| Crystal | Symmetry | Theory | Energy of formation [eV per atom] |
|---|---|---|---|
| LiSiGeAs3 | Cc | HSE06 hybrid DFT | -0.2 |
| keithconnite (Pd20Te7) | - | MACE-MPA-0 (machine-learned potential) | -0.3 |
| AuGe2Te4 | P-42m, no. 111 | r2SCAN+rVV10 | 0.0 |
| AsCs3Se3 | P2_13, no. 198 | HSE06+D3 | -1.1 |
| In5Mg2Ni4Sn | P-42m, no. 111 | PET-OMat-S (machine-learned potential) | -0.1 |
| Ca4Cu5P6 | Cmcm, no. 63 | r2SCAN meta-GGA | -0.8 |
| Ge3NbZr4 | I4/mcm, no. 140 | r2SCAN meta-GGA | -0.8 |
| F2K2O5SrTc2 | P2_1/m, no. 11 | r2SCAN meta-GGA | -2.3 |